Computed values

r2SCAN+rVV10 gives Cs2HfS3 (Cmcm) (at 300 K) a lattice thermal conductivity within one 100 nm grain (a) of 0.37 W/(m K), a lattice thermal conductivity within one 100 nm grain (b) of 0.48 W/(m K) and a lattice thermal conductivity within one 100 nm grain (c) of 1.1 W/(m K). r2SCAN+U predicts that RhCrZnO$_{4}$ (Imma) (at 300 K) has a lattice thermal conductivity within one 100 nm grain (a) of 17 W/(m K), a lattice thermal conductivity within one 100 nm grain (b) of 20 W/(m K) and a lattice thermal conductivity within one 100 nm grain (c) of 15 W/(m K). r2SCAN+rVV10 predicts that VSe$_{4}$ (C2/c) (at 300 K) has a lattice thermal conductivity within one 100 nm grain (a) of 4.2 W/(m K), a lattice thermal conductivity within one 100 nm grain (b) of 0.53 W/(m K) and a lattice thermal conductivity within one 100 nm grain (c) of 0.80 W/(m K). r2SCAN predicts that gadolinium pyrosilicate (P2$_{1}$/c) (at 300 K) has a lattice thermal conductivity within one 100 nm grain (a) of 2.1 W/(m K), a lattice thermal conductivity within one 100 nm grain (b) of 2.4 W/(m K) and a lattice thermal conductivity within one 100 nm grain (c) of 2.2 W/(m K). r2SCAN+rVV10 gives ZnCaBaSb$_{2}$ (Cmc2$_{1}$) (at 600 K) a lattice thermal conductivity within one 100 nm grain (a) of 1.1 W/(m K), a lattice thermal conductivity within one 100 nm grain (b) of 0.81 W/(m K) and a lattice thermal conductivity within one 100 nm grain (c) of 0.65 W/(m K). r2SCAN+U gives Ca$_{3}$MgFe$_{2}$C$_{6}$O$_{18}$ (P-1) (at 600 K) a lattice thermal conductivity within one 100 nm grain (a) of 2.4 W/(m K), a lattice thermal conductivity within one 100 nm grain (b) of 2.3 W/(m K) and a lattice thermal conductivity within one 100 nm grain (c) of 1.7 W/(m K). r2SCAN+rVV10 gives ZrBa$_{2}$Te$_{2}$S$_{2}$ (I4/mmm) (at 300 K) a lattice thermal conductivity within one 100 nm grain (a) of 3.1 W/(m K), a lattice thermal conductivity within one 100 nm grain (b) of 3.1 W/(m K) and a lattice thermal conductivity within one 100 nm grain (c) of 0.90 W/(m K). r2SCAN predicts that In$_{2}$BiSbO$_{8}$ (Cmmm) (at 600 K) has a lattice thermal conductivity within one 100 nm grain (a) of 6.8 W/(m K), a lattice thermal conductivity within one 100 nm grain (b) of 4.0 W/(m K) and a lattice thermal conductivity within one 100 nm grain (c) of 7.2 W/(m K). r2SCAN gives AgCuIn2S4 (I-42m) (at 300 K) a lattice thermal conductivity within one 100 nm grain (a) of 1.9 W/(m K), a lattice thermal conductivity within one 100 nm grain (b) of 1.9 W/(m K) and a lattice thermal conductivity within one 100 nm grain (c) of 1.2 W/(m K). r2SCAN+rVV10 predicts that InCs$_{3}$S$_{3}$ (C2/m) (at 300 K) has a lattice thermal conductivity within one 100 nm grain (a) of 0.50 W/(m K), a lattice thermal conductivity within one 100 nm grain (b) of 0.34 W/(m K) and a lattice thermal conductivity within one 100 nm grain (c) of 0.52 W/(m K).